Calculated properties

When Mg3ZrAg4 [P4/mmm] is calculated with r2SCAN meta-GGA, the distance to the convex hull is 29 meV/atom, the cohesive energy (E_coh) is 2.95 eV/atom, the total density of states (TDOS) at E_F is 0.39 per eV per atom, the unrenormalized Sommerfeld coefficient γ_0 is 7.44 mJ/(mol K²) and the ρ is 6.67 g/cm3.